Calculated properties

perovskite lutetium manganite; r2SCAN+U shifted to the HSE06 gap; refractive index at 589 nm for light polarized along a 2.40; index of refraction for b-polarized light (589 nm) 2.28; n (E ∥ c, λ = 589 nm) 2.52
NpAc₂Tl₂S₆ (C2/m, monoclinic); r2SCAN+rVV10 shifted to the HSE06 gap; index of refraction at 589 nm almost perpendicular to the ab-plane 2.44; refractive index at 589 nm for light polarized along a 2.48; refractive index for 589 nm light polarised at an angle of 3° to the b-axis 2.54
PuBr3 (C2/m); r2SCAN+rVV10 shifted to the HSE06 gap; refractive index at 589 nm for light polarized along a 2.00; n (E ∥ c, λ = 589 nm) 2.08; index of refraction for b-polarized light (589 nm) 2.15
RbSbS₂O₈ (R32, rhombohedral); r2SCAN shifted to the HSE06 gap; refractive index at 589 nm (E ⊥ c) 1.77; n (E ∥ c, λ = 589 nm) 1.80
BiCu₂Cs₄As (Amm2, orthorhombic); r2SCAN+rVV10 shifted to the HSE06 gap; refractive index at 589 nm for light polarized along a 3.86; index of refraction for b-polarized light (589 nm) 2.86; n (E ∥ c, λ = 589 nm) 3.53
C7H7N13O7 (P-1); r2SCAN+rVV10 shifted to the HSE06 gap; refractive index at 589 nm for light polarized at 13° to a 1.56; refractive index for 589 nm light polarised at an angle of 47° to the b-axis 1.93; refractive index for 589 nm light polarised at an angle of 43° to the b-axis 2.28
OsTlO₃ (R3̄, rhombohedral); r2SCAN+rVV10 shifted to the HSE06 gap; refractive index at 589 nm (E ⊥ c) 4.11; n (E ∥ c, λ = 589 nm) 2.89
Ba2(C2HO4)2(C2O4)·2H2O (P21/c); r2SCAN+rVV10 shifted to the HSE06 gap; index of refraction at 589 nm almost perpendicular to the ab-plane 1.55; refractive index at 589 nm for light polarized at 10° to a 1.61; index of refraction for b-polarized light (589 nm) 1.66
Mo₄Y₂O₁₅ (P2₁/c, monoclinic); r2SCAN shifted to the HSE06 gap; refractive index at 45° from [001] at a wavelength of 589 nm 1.98; index of refraction for b-polarized light (589 nm) 2.04; refractive index at 589 nm for light polarized at 30° to a 2.04
Cr₂GdK₂RbO₈ (C2, monoclinic); r2SCAN+U shifted to the HSE06 gap; refractive index at 589 nm for light polarized almost perpendicular to the bc plane 2.06; index of refraction for b-polarized light (589 nm) 2.08; refractive index at 7° from [001] at a wavelength of 589 nm 2.16
NbTaO₅ (Pnma, orthorhombic); r2SCAN shifted to the HSE06 gap; refractive index at 589 nm for light polarized along a 1.99; index of refraction for b-polarized light (589 nm) 2.03; n (E ∥ c, λ = 589 nm) 1.99
ZnCaSrSb₂ (Cmc2₁, orthorhombic); r2SCAN+rVV10 shifted to the HSE06 gap; refractive index at 589 nm for light polarized along a 4.26; index of refraction for b-polarized light (589 nm) 4.05; n (E ∥ c, λ = 589 nm) 3.85
RuZnSr₂O₅ (Cmc2₁, orthorhombic); r2SCAN shifted to the HSE06 gap; refractive index at 589 nm for light polarized along a 2.39; index of refraction for b-polarized light (589 nm) 2.29; n (E ∥ c, λ = 589 nm) 2.08
Li5NpN4 (Immm); r2SCAN shifted to the HSE06 gap; refractive index at 589 nm for light polarized along a 3.68; index of refraction for b-polarized light (589 nm) 2.63; n (E ∥ c, λ = 589 nm) 2.95
V₂Li₅N₅ (C2/m, monoclinic); r2SCAN shifted to the HSE06 gap; refractive index at 589 nm for light polarized along a 2.60; index of refraction for b-polarized light (589 nm) 2.94; n(589 nm, E ⊥ ab) 3.11
MnK₂Br₂Cl₂ (Immm, orthorhombic); r2SCAN+U+rVV10 shifted to the HSE06 gap; refractive index at 589 nm for light polarized along a 1.77; index of refraction for b-polarized light (589 nm) 1.75; n (E ∥ c, λ = 589 nm) 1.74
ZrSe₂IBr (P1̄, triclinic); r2SCAN+rVV10 shifted to the HSE06 gap; refractive index at 7° from [001] at a wavelength of 589 nm 2.76; refractive index for 589 nm light polarised at an angle of 35° to the b-axis 2.83; refractive index at 589 nm for light polarized at 58° to a 3.01
InLiNa₂Br₄ (Cmcm, orthorhombic); r2SCAN+rVV10 shifted to the HSE06 gap; refractive index at 589 nm for light polarized along a 1.96; index of refraction for b-polarized light (589 nm) 1.96; n (E ∥ c, λ = 589 nm) 1.93
CsMgAcF6 (Imma); r2SCAN shifted to the HSE06 gap; refractive index at 589 nm for light polarized along a 1.50; index of refraction for b-polarized light (589 nm) 1.49; n (E ∥ c, λ = 589 nm) 1.48
RhCaCsF₆ (Imma, orthorhombic); r2SCAN shifted to the HSE06 gap; refractive index at 589 nm for light polarized along a 1.64; index of refraction for b-polarized light (589 nm) 1.54; n (E ∥ c, λ = 589 nm) 1.54
ScMgON (P4/mmm, tetragonal); r2SCAN shifted to the HSE06 gap; refractive index at 589 nm (E ⊥ c) 3.06; n (E ∥ c, λ = 589 nm) 2.13
Zn₂SiO₅ (Imm2, orthorhombic); r2SCAN shifted to the HSE06 gap; refractive index at 589 nm for light polarized along a 1.68; index of refraction for b-polarized light (589 nm) 1.61; n (E ∥ c, λ = 589 nm) 1.62
GaSr₃N₃ (P6₃/m, hexagonal); r2SCAN shifted to the HSE06 gap; refractive index at 589 nm (E ⊥ c) 2.92; n (E ∥ c, λ = 589 nm) 2.29
NbGa₂LiO₆ (C2/c, monoclinic); r2SCAN shifted to the HSE06 gap; index of refraction for b-polarized light (589 nm) 1.93; refractive index at 589 nm for light polarized at 16° to a 1.98; refractive index at 26° from [001] at a wavelength of 589 nm 2.09
PdK₂H₂F₈ (P2₁/c, monoclinic); r2SCAN shifted to the HSE06 gap; index of refraction for b-polarized light (589 nm) 1.53; refractive index at 4° from [001] at a wavelength of 589 nm 1.55; refractive index at 589 nm for light polarized almost perpendicular to the bc plane 1.56
Na2BaPbBr6 (R3); r2SCAN shifted to the HSE06 gap + spin-orbit coupling; refractive index at 589 nm (E ⊥ c) 1.96; n (E ∥ c, λ = 589 nm) 1.92
Cu2BeBr4 (I-42m); r2SCAN shifted to the HSE06 gap; refractive index at 589 nm (E ⊥ c) 1.99; n (E ∥ c, λ = 589 nm) 1.97
C₈H₂₄Cl₄N₂Pb (Cmc2₁, orthorhombic); r2SCAN shifted to the HSE06 gap + spin-orbit coupling; refractive index at 589 nm for light polarized along a 1.72; index of refraction for b-polarized light (589 nm) 1.78; n (E ∥ c, λ = 589 nm) 1.77
MgCa₂Li₄Si₂N₆ (C2/m, monoclinic); r2SCAN shifted to the HSE06 gap; index of refraction for b-polarized light (589 nm) 2.08; refractive index at 589 nm for light polarized at 15° to a 2.08; refractive index at 19° from [001] at a wavelength of 589 nm 2.14
NiCsP₃O₉ (R3, rhombohedral); r2SCAN+U shifted to the HSE06 gap; refractive index at 589 nm (E ⊥ c) 1.56; n (E ∥ c, λ = 589 nm) 1.54
SrPuO4 (C2/m); r2SCAN shifted to the HSE06 gap; n(589 nm, E ⊥ ab) 2.53; refractive index at 589 nm for light polarized along a 2.87; index of refraction for b-polarized light (589 nm) 3.65
trichlorosulfonium hexachloroantimonate (SbSCl₉) (C2/m, monoclinic); r2SCAN+rVV10 shifted to the HSE06 gap; refractive index at 589 nm normal to the bc plane 1.86; index of refraction for b-polarized light (589 nm) 2.01; n (E ∥ c, λ = 589 nm) 2.01